Task: estimate the r2SCAN+rVV10 result for Tl6SnCl8 (space group R-3).
Answer: m*_DOS (electrons) 3.7 m₀, CB effective density of states at 300 K 1.8e+20 cm^-3, energy separation to the next conduction band 0.02 eV, m_h* 3.9 m₀, m*_DOS,h 7.8 m₀ and effective density of states in the valence band at 300 K 5.5e+20 cm^-3

Task: estimate the r²SCAN result for Ca3SiO5 (space group Cm).
Answer: m*_DOS (electrons) 0.51 m₀, CB effective density of states at 300 K 9.3e+18 cm^-3, energy separation to the next conduction band 1.15 eV, m_h* 4.5 m₀, m*_DOS,h 5.2 m₀ and effective density of states in the valence band at 300 K 2.9e+20 cm^-3

Q: What does r²SCAN give for gallium orthovanadate (space group C2/m)?
A: The m*_DOS (electrons) is 11 m₀, the CB effective density of states at 300 K is 9.7e+20 cm^-3, the energy separation to the next conduction band is 0.08 eV, the m_h* is 2.7 m₀, the m*_DOS,h is 5.6 m₀ and the effective density of states in the valence band at 300 K is 3.4e+20 cm^-3.

Task: estimate the r2SCAN+rVV10 result for V2OF8 (space group P2/c).
Answer: m*_DOS (electrons) 15 m₀, CB effective density of states at 300 K 1.5e+21 cm^-3, energy separation to the next conduction band 0.00 eV, m_h* 20 m₀, m*_DOS,h 14 m₀ and effective density of states in the valence band at 300 K 1.3e+21 cm^-3

Q: What does r2SCAN+U give for RbMn3FeO8 (space group Cm)?
A: The m*_DOS (electrons) is 7.7 m₀, the CB effective density of states at 300 K is 5.4e+20 cm^-3, the energy offset of the next same-spin conduction band is 0.02 eV, the m_h* is 6.8 m₀, the m*_DOS,h is 8.6 m₀ and the effective density of states in the valence band at 300 K is 6.3e+20 cm^-3.

Q: What does r²SCAN give for Ag2ZrS3 (space group Cc)?
A: The m*_DOS (electrons) is 3.0 m₀, the CB effective density of states at 300 K is 1.3e+20 cm^-3, the energy separation to the next conduction band is 0.00 eV, the m_h* is 1.0 m₀, the m*_DOS,h is 1.3 m₀ and the effective density of states in the valence band at 300 K is 3.9e+19 cm^-3.

Task: estimate the r2SCAN+rVV10 result for Cs2GeTe4 (space group Pnma).
Answer: m*_DOS (electrons) 0.80 m₀, CB effective density of states at 300 K 1.8e+19 cm^-3, energy separation to the next conduction band 0.35 eV, m_h* 1.3 m₀, m*_DOS,h 2.3 m₀ and effective density of states in the valence band at 300 K 8.7e+19 cm^-3

Q: What does r²SCAN give for K3ErY2O6 (space group C2/m)?
A: The m*_DOS (electrons) is 1.5 m₀, the CB effective density of states at 300 K is 4.7e+19 cm^-3, the energy separation to the next conduction band is 0.73 eV, the m_h* is 2.3 m₀, the m*_DOS,h is 4.6 m₀ and the effective density of states in the valence band at 300 K is 2.5e+20 cm^-3.

Task: estimate the r2SCAN+rVV10 result for FrK4Cl5 (space group Immm).
Answer: m*_DOS (electrons) 0.44 m₀, CB effective density of states at 300 K 7.3e+18 cm^-3, energy separation to the next conduction band 0.97 eV, m_h* 1.0 m₀, m*_DOS,h 5.3 m₀ and effective density of states in the valence band at 300 K 3.1e+20 cm^-3

Q: What does r2SCAN+rVV10 give for Tl2PaSb2S6 (space group C2/m)?
A: The m*_DOS (electrons) is 1.2 m₀, the CB effective density of states at 300 K is 3.2e+19 cm^-3, the energy offset of the next same-spin conduction band is 0.12 eV, the separation between the spin-up and spin-down conduction band minima is 0.04 eV, the m*_DOS,h is 18 m₀ and the effective density of states in the valence band at 300 K is 2e+21 cm^-3.

Task: estimate the r²SCAN result for LiBiS2 (space group R-3m).
Answer: m*_DOS (electrons) 0.76 m₀, CB effective density of states at 300 K 1.7e+19 cm^-3, energy separation to the next conduction band 0.93 eV, m_h* 1.0 m₀, m*_DOS,h 1.8 m₀ and effective density of states in the valence band at 300 K 6.2e+19 cm^-3

Q: What does r2SCAN+rVV10 give for Cs2SbH (space group Pnma)?
A: The m*_DOS (electrons) is 0.35 m₀, the CB effective density of states at 300 K is 5.2e+18 cm^-3, the energy separation to the next conduction band is 0.22 eV, the m_h* is 2.2 m₀, the m*_DOS,h is 4.9 m₀ and the effective density of states in the valence band at 300 K is 2.7e+20 cm^-3.

Q: What does r2SCAN+rVV10 give for RbSbSe2 (space group P-1)?
A: The m*_DOS (electrons) is 2.2 m₀, the CB effective density of states at 300 K is 8.3e+19 cm^-3, the energy separation to the next conduction band is 0.01 eV, the m_h* is 3.0 m₀, the m*_DOS,h is 6.5 m₀ and the effective density of states in the valence band at 300 K is 4.2e+20 cm^-3.

Q: What does r²SCAN give for Li2NpN2 (space group P-3m1)?
A: The m*_DOS (electrons) is 4.0 m₀, the CB effective density of states at 300 K is 2e+20 cm^-3, the energy offset of the next same-spin conduction band is 0.27 eV, the m_h* is 6.5 m₀, the m*_DOS,h is 7.9 m₀ and the effective density of states in the valence band at 300 K is 5.6e+20 cm^-3.

Q: What does r2SCAN+rVV10 give for C13H16N2O5 (space group P-1)?
A: The m*_DOS (electrons) is 16 m₀, the CB effective density of states at 300 K is 1.7e+21 cm^-3, the energy separation to the next conduction band is 0.00 eV, the m_h* is 23 m₀, the m*_DOS,h is 12 m₀ and the effective density of states in the valence band at 300 K is 1e+21 cm^-3.

Q: What does r²SCAN give for Na2Mg2FeH8 (space group Pbam)?
A: The m*_DOS (electrons) is 2.4 m₀, the CB effective density of states at 300 K is 9.3e+19 cm^-3, the energy separation to the next conduction band is 0.00 eV, the m_h* is 13 m₀, the m*_DOS,h is 11 m₀ and the effective density of states in the valence band at 300 K is 9.5e+20 cm^-3.